With r²SCAN + SOC, we obtain for AgIn5Se4S4 in #111 (remark: The undoped crystal's own electrons and holes change the coefficient by 10 μV/K or more up to 10¹⁸ per cm³ at 600 K and up to 10¹⁹ at 900 K, and the second set's often at heavier doping and lower temperature too. Those values, of which some even have their sign reversed, hang on the gap, and on giving electrons and holes the same relaxation time. r2SCAN usually makes a gap too narrow. HSE06 gives these bands a gap of 1.21 eV) an undoped electrical conductivity over relaxation time at 600 K of 0.013 ×10¹⁸ per Ω m s and an undoped electrical conductivity over relaxation time at 900 K of 0.18 ×10¹⁸ per Ω m s.
Calculations on magnesium cadmium telluride (MgCd3Te4) in #38 with HSE06 + SOC yield a σa/τ (undoped, 900 K) of 0.00016 ×10¹⁸ per Ω m s, an undoped electrical conductivity over relaxation time along the b axis at 900 K of 0.00015 ×10¹⁸ per Ω m s and an undoped conductivity σ along lattice vector c divided by scattering time τ at 900 K of 0.00015 ×10¹⁸ per Ω m s.
Calculations on chalcopyrite MgSiP2 in #122 with r²SCAN + SOC yield a σa/τ (undoped, 900 K) of 0.00025 ×10¹⁸ per Ω m s and an undoped conductivity σ along lattice vector c divided by scattering time τ at 900 K of 0.00024 ×10¹⁸ per Ω m s.
Calculations on potassium indium telluride (KInTe2) in #140 with r²SCAN + SOC (remark: The undoped crystal's own electrons and holes change the coefficient by 10 μV/K or more up to 10¹⁸ per cm³ at 900 K, and the second set's often at heavier doping and lower temperature too. Those values hang on the gap, and on giving electrons and holes the same relaxation time. r2SCAN usually makes a gap too narrow. HSE06 gives these bands a gap of 1.58 eV) yield a σa/τ (undoped, 900 K) of 0.0041 ×10¹⁸ per Ω m s and an undoped conductivity σ along lattice vector c divided by scattering time τ at 900 K of 0.0061 ×10¹⁸ per Ω m s.
Calculations on barium strontium bismuth oxide (BaSr3Bi4O12) in #1 with HSE06 + SOC yield an intrinsic conductivity normalised by the scattering time τ along the axis of highest σ at 600 K of 0.00083 ×10¹⁸ per Ω m s, an intrinsic conductivity normalised by the scattering time τ along the axis of highest σ at 900 K of 0.033 ×10¹⁸ per Ω m s, a second-largest eigenvalue of the σ/τ tensor at zero doping and 600 K of 0.00063 ×10¹⁸ per Ω m s, a second-largest eigenvalue of the σ/τ tensor at zero doping and 900 K of 0.027 ×10¹⁸ per Ω m s, an electrical conductivity divided by relaxation time (undoped, third-best conducting axis, 600 K) of 0.00046 ×10¹⁸ per Ω m s and an electrical conductivity divided by relaxation time (undoped, third-best conducting axis, 900 K) of 0.020 ×10¹⁸ per Ω m s.
Calculations on ThSe2 in Pnma with r²SCAN + SOC (remark: The undoped crystal's own electrons and holes change the coefficient by 10 μV/K or more up to 10¹⁸ per cm³ at 900 K, and the second set's often at heavier doping and lower temperature too. Those values hang on the gap, and on giving electrons and holes the same relaxation time. r2SCAN usually makes a gap too narrow. HSE06 gives these bands a gap of 1.03 eV) yield an undoped electrical conductivity over relaxation time at 600 K of 0.0016 ×10¹⁸ per Ω m s and an undoped electrical conductivity over relaxation time at 900 K of 0.042 ×10¹⁸ per Ω m s.
With r²SCAN + SOC, we obtain for SiAsTe3 in #148 (remark: The undoped crystal's own electrons and holes change the coefficient by 10 μV/K or more up to 10¹⁸ per cm³ at 600 K and up to 10¹⁹ at 900 K, and the second set's often at heavier doping and lower temperature too. Those values hang on the gap, and on giving electrons and holes the same relaxation time. r2SCAN usually makes a gap too narrow. HSE06 gives these bands a gap of 0.89 eV) a σa/τ (undoped, 600 K) of 0.013 ×10¹⁸ per Ω m s, a σa/τ (undoped, 900 K) of 0.21 ×10¹⁸ per Ω m s, an undoped conductivity σ along lattice vector c divided by scattering time τ at 600 K of 0.0067 ×10¹⁸ per Ω m s and an undoped conductivity σ along lattice vector c divided by scattering time τ at 900 K of 0.13 ×10¹⁸ per Ω m s.
With r²SCAN + SOC, we obtain for niobium cobalt silicide (NbCoSi) in #62 (remark: The undoped crystal's own electrons and holes change the coefficient by 10 μV/K or more up to 10²¹ per cm³ at 300 K, up to 10²¹ at 600 K and up to 10²¹ at 900 K, and the second set's often at heavier doping and lower temperature too. Those values, of which some even have their sign reversed, hang on the overlap, and on giving electrons and holes the same relaxation time) an undoped conductivity σ along lattice vector c divided by scattering time τ at room temperature of 51 ×10¹⁸ per Ω m s, an undoped conductivity σ along lattice vector c divided by scattering time τ at 600 K of 54 ×10¹⁸ per Ω m s and an undoped conductivity σ along lattice vector c divided by scattering time τ at 900 K of 56 ×10¹⁸ per Ω m s.
Calculations on palladium bismuth sulfide (Pd3Bi2S2) in #12 with r²SCAN + SOC (remark: The undoped crystal's own electrons and holes change the coefficient by 10 μV/K or more up to 10²¹ per cm³ at 300 K, up to 10²¹ at 600 K and up to 10²¹ at 900 K, and the second set's often at heavier doping and lower temperature too. Those values, of which some even have their sign reversed, hang on the overlap, and on giving electrons and holes the same relaxation time. r2SCAN can close a real gap. HSE06 gives these bands no gap) yield an electrical conductivity divided by relaxation time (undoped, third-best conducting axis, 300 K) of 100 ×10¹⁸ per Ω m s, an electrical conductivity divided by relaxation time (undoped, third-best conducting axis, 600 K) of 100 ×10¹⁸ per Ω m s and an electrical conductivity divided by relaxation time (undoped, third-best conducting axis, 900 K) of 100 ×10¹⁸ per Ω m s.
With r²SCAN + SOC, we obtain for gallium selenide (Ga2Se5) in #87 an undoped electrical conductivity over relaxation time at 900 K of 0.00023 ×10¹⁸ per Ω m s.
With r²SCAN + SOC, we obtain for Sn3As4 in P-43m (remark: The undoped crystal's own electrons and holes change the coefficient by 10 μV/K or more up to 10¹⁹ per cm³ at 900 K, and the second set's often at heavier doping and lower temperature too. Those values hang on the gap, and on giving electrons and holes the same relaxation time. r2SCAN usually makes a gap too narrow. HSE06 gives these bands a gap of 1.09 eV) an undoped electrical conductivity over relaxation time at 600 K of 0.0038 ×10¹⁸ per Ω m s and an undoped electrical conductivity over relaxation time at 900 K of 0.11 ×10¹⁸ per Ω m s.
Calculations on hafnium titanium nitride (HfTi2N4) in #63 with HSE06 + SOC yield an undoped conductivity σ along lattice vector c divided by scattering time τ at room temperature of 11 ×10¹⁸ per Ω m s, an undoped conductivity σ along lattice vector c divided by scattering time τ at 600 K of 14 ×10¹⁸ per Ω m s and an undoped conductivity σ along lattice vector c divided by scattering time τ at 900 K of 17 ×10¹⁸ per Ω m s.